DFT results

tetragonal Sr2TiNbO6 (No. 123)
functional: r2SCAN+U
real part of the dielectric function at 633 nm: 1.4
imaginary part of the relative permittivity at 633 nm: 0.18

Ba2AgAu (Pmc21)
functional: r²SCAN
real part of the dielectric function at 633 nm: -4.5
imaginary part of the relative permittivity at 633 nm: 9.9

orthorhombic BaIn2Al (No. 63)
functional: r²SCAN
real part of the dielectric function at 633 nm: 0.54
imaginary part of the relative permittivity at 633 nm: 28

Hf3N (R-3c)
functional: r²SCAN
real part of the dielectric function at 633 nm: 5.0
imaginary part of the relative permittivity at 633 nm: 18

tetragonal LaCeSi (No. 139)
functional: r²SCAN
real part of the dielectric function at 633 nm: 0.04
imaginary part of the relative permittivity at 633 nm: 19

La2Co2Sn2C (C2/m)
functional: r²SCAN
real part of the dielectric function at 633 nm: 2.6
imaginary part of the relative permittivity at 633 nm: 16

tetragonal DyMgSn (No. 139)
functional: r²SCAN
real part of the dielectric function at 633 nm: 6.5
imaginary part of the relative permittivity at 633 nm: 15

tetragonal CeMg2Si2 (No. 123)
functional: r²SCAN
real part of the dielectric function at 633 nm: 4.9
imaginary part of the relative permittivity at 633 nm: 18

SrCa2MgRh (P4/mmm)
functional: r²SCAN
real part of the dielectric function at 633 nm: -3.7
imaginary part of the relative permittivity at 633 nm: 9.9

hexagonal La3Pt2Ga3 (No. 189)
functional: r²SCAN
real part of the dielectric function at 633 nm: -11
imaginary part of the relative permittivity at 633 nm: 16

orthorhombic Zr2CuAs (No. 38)
functional: r²SCAN
real part of the dielectric function at 633 nm: 9.1
imaginary part of the relative permittivity at 633 nm: 15

tetragonal Ca2PdCu3Ge4 (No. 115)
functional: r²SCAN
real part of the dielectric function at 633 nm: -12
imaginary part of the relative permittivity at 633 nm: 9.8

hexagonal CaHf2N3 (No. 194)
functional: r²SCAN
real part of the dielectric function at 633 nm: -0.95
imaginary part of the relative permittivity at 633 nm: 4.2

rhombohedral Ca2Pd3Al (No. 166)
functional: r²SCAN
real part of the dielectric function at 633 nm: -11
imaginary part of the relative permittivity at 633 nm: 13

tetragonal BaAuIn2Ga (No. 107)
functional: r²SCAN
real part of the dielectric function at 633 nm: -6.4
imaginary part of the relative permittivity at 633 nm: 19

orthorhombic YCo2Al10 (No. 63)
functional: r²SCAN
real part of the dielectric function at 633 nm: -0.24
imaginary part of the relative permittivity at 633 nm: 35

orthorhombic Y2Ru2Al (No. 64)
functional: r²SCAN
real part of the dielectric function at 633 nm: -1.5
imaginary part of the relative permittivity at 633 nm: 19

tetragonal BaMg8Ag4 (No. 139)
functional: r²SCAN
real part of the dielectric function at 633 nm: -14
imaginary part of the relative permittivity at 633 nm: 9.8

rhombohedral Sc4AgZn2Ga (No. 166)
functional: r²SCAN
real part of the dielectric function at 633 nm: 2.2
imaginary part of the relative permittivity at 633 nm: 17

hexagonal Y3PtAl5 (No. 189)
functional: r²SCAN
real part of the dielectric function at 633 nm: 4.0
imaginary part of the relative permittivity at 633 nm: 23

LaInGe (P3m1)
functional: r²SCAN
real part of the dielectric function at 633 nm: 11
imaginary part of the relative permittivity at 633 nm: 18

tetragonal LaMgAu2Zn (No. 119)
functional: r²SCAN
real part of the dielectric function at 633 nm: -8.4
imaginary part of the relative permittivity at 633 nm: 13

rhombohedral Mg4Pd2PtAg (No. 166)
functional: r²SCAN
real part of the dielectric function at 633 nm: -11
imaginary part of the relative permittivity at 633 nm: 6.6

Pd2Au3Ga2 (C2/m)
functional: r²SCAN
real part of the dielectric function at 633 nm: -7.4
imaginary part of the relative permittivity at 633 nm: 10

tetragonal Ca2Ni4SbAs3 (No. 115)
functional: r²SCAN
real part of the dielectric function at 633 nm: -3.4
imaginary part of the relative permittivity at 633 nm: 8.6

Nb2Ge (I4/mmm)
functional: r²SCAN
real part of the dielectric function at 633 nm: -2.2
imaginary part of the relative permittivity at 633 nm: 22

orthorhombic IrPd5 (No. 65)
functional: r²SCAN
real part of the dielectric function at 633 nm: -23
imaginary part of the relative permittivity at 633 nm: 24

As8Se3 (R-3m)
functional: r2SCAN+rVV10
real part of the dielectric function at 633 nm: 22
imaginary part of the relative permittivity at 633 nm: 30

Ti6CoSe2 (P-62m)
functional: r²SCAN
real part of the dielectric function at 633 nm: -4.0
imaginary part of the relative permittivity at 633 nm: 25

tetragonal Ba2Ge2Bi (No. 127)
functional: r2SCAN+rVV10
real part of the dielectric function at 633 nm: -1.7
imaginary part of the relative permittivity at 633 nm: 19

monoclinic Zn2Ga3Al4 (No. 12)
functional: r²SCAN
real part of the dielectric function at 633 nm: -56
imaginary part of the relative permittivity at 633 nm: 31

tetragonal LaYSi (No. 129)
functional: r²SCAN
real part of the dielectric function at 633 nm: 11
imaginary part of the relative permittivity at 633 nm: 20